Within r2SCAN, Mg4MnRh5 (space group P4/mmm) is found to have a mean Bader basin volume (Mg) of 5.1 Å³, a mean Bader basin volume (Mn) of 10.6 Å³ and a mean Bader basin volume (Rh) of 22.9 Å³.

Within r2SCAN, LaZn₂Sn₂ (space group I4/mmm, no. 139) is found to have a states at the Fermi level of 0.45 per eV per atom.

A Be antisite on the Zn site in BeZnGe₂As₄ (space group I4̄2m, no. 121) (growth conditions most conducive to defect formation) was studied in r2SCAN with HSE06 band edges, where its formation energy with Fermi level in mid gap equals -0.04 eV.

Within HSE06, NaIn₂SbTe₂ (space group I4̄m2, no. 119) is found to have a volume of 37.5 Å³/atom.